DFT results

Compound; Space group; Theory; Result
ScMnRh6; P4/mmm; DFT (r2SCAN); "average Bader volume per Sc atom 9.1 Å^3; average Bader volume per Mn atom 9.9 Å^3; average Bader volume per Rh atom 15.9 Å^3"
Hf4InSnB2; P-6m2; DFT (r2SCAN); "average Bader volume per Hf atom 14.7 Å^3; average Bader volume per In atom 29.8 Å^3; average Bader volume per Sn atom 29.1 Å^3; average Bader volume per B atom 16.4 Å^3"
TiRh4Ir; Cmmm; DFT (r2SCAN); "average Bader volume per Ti atom 8.5 Å^3; average Bader volume per Rh atom 14.6 Å^3; average Bader volume per Ir atom 16.9 Å^3"
WN; Pnma; DFT (r2SCAN); "average Bader volume per W atom 11.1 Å^3; average Bader volume per N atom 9.2 Å^3"
Tl3Rh3NpS8; R-3m; DFT (r2SCAN); "average Bader volume per Tl atom 28.2 Å^3; average Bader volume per Rh atom 14.4 Å^3; average Bader volume per Np atom 18.3 Å^3; average Bader volume per S atom 22.9 Å^3"
U3Co2Ge7; Cmmm; DFT (r2SCAN); "average Bader volume per U atom 20.9 Å^3; average Bader volume per Co atom 13.3 Å^3; average Bader volume per Ge atom 18.4 Å^3"
RaCu2O2; I41/amd; DFT (r2SCAN); "average Bader volume per Ra atom 27.1 Å^3; average Bader volume per Cu atom 16.5 Å^3; average Bader volume per O atom 13.6 Å^3"
Y5Ru4Rh; P4/mmm; DFT (r2SCAN); "average Bader volume per Y atom 14.4 Å^3; average Bader volume per Ru atom 24.8 Å^3; average Bader volume per Rh atom 24.8 Å^3"
Hf3CoRh2; P4/mmm; DFT (r2SCAN); "average Bader volume per Hf atom 13.6 Å^3; average Bader volume per Co atom 17.8 Å^3; average Bader volume per Rh atom 21.2 Å^3"
BaTeF6; Fdd2; DFT (r2SCAN); "average Bader volume per Ba atom 23.6 Å^3; average Bader volume per Te atom 15.5 Å^3; average Bader volume per F atom 14.9 Å^3"
Mg3TiAu4; Pmmm; DFT (r2SCAN); "average Bader volume per Mg atom 5.7 Å^3; average Bader volume per Ti atom 10.7 Å^3; average Bader volume per Au atom 27.8 Å^3"
Mn5Ru6Si; Immm; DFT (r2SCAN); "average Bader volume per Mn atom 10.1 Å^3; average Bader volume per Ru atom 16.2 Å^3; average Bader volume per Si atom 10.4 Å^3"
Sr2FeO3S; P4/nmm; DFT (r2SCAN); "average Bader volume per Sr atom 16.2 Å^3; average Bader volume per Fe atom 7.5 Å^3; average Bader volume per O atom 13.3 Å^3; average Bader volume per S atom 26.8 Å^3"
Sc6Fe2Si; Immm; DFT (r2SCAN); "average Bader volume per Sc atom 14.8 Å^3; average Bader volume per Fe atom 26.5 Å^3; average Bader volume per Si atom 35.8 Å^3"
Ca3Pt2As4; C2/m; DFT (r2SCAN); "average Bader volume per Ca atom 13.8 Å^3; average Bader volume per Pt atom 27.6 Å^3; average Bader volume per As atom 24.7 Å^3"
CaPb2US6; P21/c; r2SCAN+rVV10; "average Bader volume per Ca atom 13.2 Å^3; average Bader volume per Pb atom 24.2 Å^3; average Bader volume per U atom 17.2 Å^3; average Bader volume per S atom 28.9 Å^3"
Cs3RhCl7; P4/mbm; r2SCAN+rVV10; "average Bader volume per Cs atom 37.6 Å^3; average Bader volume per Rh atom 12.5 Å^3; average Bader volume per Cl atom 30.9 Å^3"
Mg2Pt3Zn4; C2/m; DFT (r2SCAN); "average Bader volume per Mg atom 5.2 Å^3; average Bader volume per Pt atom 22.8 Å^3; average Bader volume per Zn atom 13.6 Å^3"
SrMgF4; Cmcm; DFT (r2SCAN); "average Bader volume per Sr atom 17.6 Å^3; average Bader volume per Mg atom 4.3 Å^3; average Bader volume per F atom 14.8 Å^3"
Rh3Zn2Ge; Cmmm; DFT (r2SCAN); "average Bader volume per Rh atom 15.9 Å^3; average Bader volume per Zn atom 10.5 Å^3; average Bader volume per Ge atom 11.7 Å^3"
KTlTcBr6; P-31c; r2SCAN+rVV10; "average Bader volume per K atom 22.4 Å^3; average Bader volume per Tl atom 33.3 Å^3; average Bader volume per Tc atom 13.9 Å^3; average Bader volume per Br atom 38.8 Å^3"
Fe4O3F5; P-1; r2SCAN+U; "average Bader volume per Fe atom 8.2 Å^3; average Bader volume per O atom 13.5 Å^3; average Bader volume per F atom 12.4 Å^3"
Y6RhPd2; Immm; DFT (r2SCAN); "average Bader volume per Y atom 21.0 Å^3; average Bader volume per Rh atom 40.0 Å^3; average Bader volume per Pd atom 30.0 Å^3"
Y3Hf3CoTe2; P-62m; DFT (r2SCAN); "average Bader volume per Y atom 17.2 Å^3; average Bader volume per Hf atom 22.4 Å^3; average Bader volume per Co atom 24.0 Å^3; average Bader volume per Te atom 35.4 Å^3"
MgMnCo2C; P4/mmm; DFT (r2SCAN); "average Bader volume per Mg atom 5.5 Å^3; average Bader volume per Mn atom 13.9 Å^3; average Bader volume per Co atom 14.6 Å^3; average Bader volume per C atom 9.7 Å^3"
Co(IO3)2·4H2O; P21/c; r2SCAN+rVV10; "average Bader volume per Co atom 9.2 Å^3; average Bader volume per H atom 1.6 Å^3; average Bader volume per I atom 17.4 Å^3; average Bader volume per O atom 15.9 Å^3"
Ce2FeIr3Si4; P-4m2; DFT (r2SCAN); "average Bader volume per Ce atom 18.8 Å^3; average Bader volume per Fe atom 13.1 Å^3; average Bader volume per Ir atom 21.6 Å^3; average Bader volume per Si atom 12.9 Å^3"
AsO2; P-1; r2SCAN+rVV10; "average Bader volume per As atom 11.6 Å^3; average Bader volume per O atom 13.9 Å^3"
FrAgPaSe3; Cmcm; r2SCAN+rVV10; "average Bader volume per Fr atom 41.4 Å^3; average Bader volume per Ag atom 20.9 Å^3; average Bader volume per Pa atom 21.3 Å^3; average Bader volume per Se atom 34.6 Å^3"
Sr5Cu2N4; P4/ncc; DFT (r2SCAN); "average Bader volume per Sr atom 21.0 Å^3; average Bader volume per Cu atom 23.6 Å^3; average Bader volume per N atom 20.0 Å^3"
ScPdCu4; F-43m; DFT (r2SCAN); "average Bader volume per Sc atom 10.4 Å^3; average Bader volume per Pd atom 18.9 Å^3; average Bader volume per Cu atom 12.8 Å^3"
Ba2Au7Bi; P-4m2; DFT (r2SCAN); "average Bader volume per Ba atom 26.1 Å^3; average Bader volume per Au atom 24.8 Å^3; average Bader volume per Bi atom 26.9 Å^3"